Calculated properties

r²SCAN run on KMgAs (P4/nmm) finished: Eb (hydrogenic donor) = 24.4 meV, effective Bohr radius of a hydrogenic donor = 28.0 Å, effective static dielectric constant seen by a point charge = 10.6
r2SCAN+rVV10 run on CsCuTiSeS2 (C2221) finished: Debye-averaged speed of sound = 1.93 km/s, maximum sound velocity over all directions = 4.58 km/s, minimum sound velocity over all directions = 1.26 km/s, acoustic impedance Z (polycrystal) = 12.7 MRayl, κ_min (Cahill, 300 K) = 0.41 W m⁻¹ K⁻¹
r²SCAN run on BaEuAg2S2F2 (P4mm) finished: electric field gradient Vzz at Ag = 1.22 ×10²¹ V/m², EFG asymmetry (Ag) = 0.80, electric field gradient Vzz at Ba = -0.71 ×10²¹ V/m², EFG asymmetry (Ba) = 0.00, Ba quadrupolar coupling magnitude = 4.03 MHz, position of the highest-frequency peak in the barium NQR spectrum = 2.01 MHz
Meep, on r2SCAN+U with the gap of HSE06 run on CrF3 (R-3c) finished: extinction ratio of the wire grid at 365 nm = 0.0 dB, 365 nm transmittance as a wire-grid polarizer = 96 %
r²SCAN run on BaPd₃Sn₂ intermetallic (P6/mmm) finished: small-sphere absorption in water over the 400–700 nm range = 23 μm²/μm³, small-sphere absorption in water over the 700–1350 nm range = 9.2 μm²/μm³
r2SCAN+rVV10 run on titanium dioxide (110) (P4₂/mnm)/Sr₄P₂O(110) (I4/mmm) finished: work per unit area to separate the interface into two free surfaces = 0.902 J m-2, shortest interatomic distance across the interface = 2.49 Å, interface dipole Δ = 2.79 eV
PBEsol run on HgRhF₆ (mercury rhodium fluoride) (R3̄) (remark: without LO-TO splitting) finished: highest Γ-point phonon frequency = 561 cm^-1
HSE12s run on Co₃Pd₄Ni intermetallic (Pmm2), [010] axis strained by +1%, remaining dimensions unchanged finished: magnetic moment per atom = 1.15 μB/atom
r²SCAN run on Ba₄TiIr₂O₁₀ (barium titanium iridium oxide) (Cmc2₁) finished: electron mass parallel to the b-axis = 5.5 mₑ, me* along a = 12 mₑ, effective electron mass in the c direction = 23 mₑ
r2SCAN+rVV10 run on Ba₃U₂VS₉ (barium uranium vanadium sulfide) (P3̄m1) finished: energy above hull (E_hull) = 15 meV per atom, atomisation energy per atom = 5.39 eV per atom, calculated density = 5.33 g/cm^3, spin-orbit-corrected formation energy per atom = -1.985 eV per atom
r²SCAN run on LaNi2In5 (Immm) finished: number of electrons in occupied 5s states per In atom = 1.1, band center ε_5s − EF of occupied In states = -5.96 eV, number of electrons in occupied 5p states per In atom = 2.1, band center ε_5p − EF of occupied In states = -3.44 eV
HSE06 run on diamond-cubic Ge (Fd-3m), In on Ge's site next to interstitial F finished: (0/2-) CTL above the VBM = 0.56 eV, (0/2-) CTL below the CBM = 0.19 eV
r²SCAN run on LaRhIrAl₅ intermetallic (Imm2) finished: elastic tensor component C11 = 163 GPa, elastic tensor component C12 = 73.1 GPa, elastic tensor component C13 = 53.4 GPa, elastic tensor component C22 = 186 GPa, elastic tensor component C23 = 83.2 GPa, elastic tensor component C33 = 135 GPa
r2SCAN+rVV10 run on CsRbSnCl₆ (cesium rubidium tin chloride) (P312) finished: average electron effective mass = 1.30 mₑ
r2SCAN+rVV10 with HSE06 band edges run on calcium selenide (100) (Fm3̄m) contacted by copper disulfide (100) (Pa3̄) (remark: this method failed a lab check: a barrier's change between two metals on one substrate) finished: n-type Schottky barrier = 2.45 eV, p-type Schottky barrier = 0.393 eV
r2SCAN+rVV10 run on Li₂SrThSe₄ (lithium strontium thorium selenide) (P2/m) finished: dNN(Li–Se) = 2.80 Å, dNN(Th–Se) = 2.87 Å, dNN(Sr–Se) = 3.04 Å
HISS run on tetragonal mercury monoxide finished: calculated bandgap energy Eg from HISS = 0.00 eV [measured: HgO (Pnma): band gap = 2.21 eV (300 K)]
r²SCAN run on SrAu2SnGe (P4/nmm) finished: ρλ product along the least favorable axis = 19.0 ×10⁻¹⁶ Ω m²
r²SCAN run on RbAg2HfF8 (C2/m) finished: onset of opposite-spin states below the top of the valence band = 0.37 eV, spin splitting between the conduction band edges = 3.21 eV
r²SCAN run on LaMnAlGe₂ (lanthanum manganese aluminum germanide) (I4̄m2) (remark: metallic, and in good metals electrons carry most of the heat) finished: bulk modulus divided by modulus of rigidity = 1.47, longitudinal acoustic velocity = 4.93 km/s, transverse sound velocity = 2.94 km/s, mean sound velocity vm = 3.26 km/s, Debye temp. = 358 K, minimum lattice contribution to the thermal conductivity = 0.82 W m⁻¹ K⁻¹
PBE0 run on ordered Hf₀.₅Zr₀.₅O₂ (Pc), Al–vacancy defect pair (Al_{Hf}–V_{O}), long-range-ordered alloy finished: association energy for Al_{Hf} (q = 0) + V_{O} (q = +2) → (Al_{Hf}–V_{O}) (q = +2) (energy released on pairing) = 0.73 eV, association energy for Al_{Hf} (q = -1) + V_{O} (q = +2) → (Al_{Hf}–V_{O}) (q = +1) (energy released on pairing) = 1.24 eV, association energy for Al_{Hf} (q = -1) + V_{O} (q = +1) → (Al_{Hf}–V_{O}) (q = 0) (energy released on pairing) = 0.81 eV, association energy for Al_{Hf} (q = -1) + V_{O} (q = 0) → (Al_{Hf}–V_{O}) (q = -1) (energy released on pairing) = 0.36 eV, association energy for Al_{Hf} (q = -1) + V_{O} (q = -2) → (Al_{Hf}–V_{O}) (q = -3) (energy released on pairing) = -0.25 eV
r²SCAN run on ScNi₄Si (scandium nickel silicide) (Cmmm), (201) face, without spin polarization finished: surface energy = 2.17 J m-2
r²SCAN run on Hf₂V₃Ir intermetallic (R3̄m) finished: V quadrupolar coupling magnitude = 2.12 MHz, position of the highest-frequency peak in the vanadium NQR spectrum = 0.421 MHz
r²SCAN run on K2Zn3SiAs4 (Ibam), (001) surface (remark: may be polar) finished: surface energy = 0.73 J m-2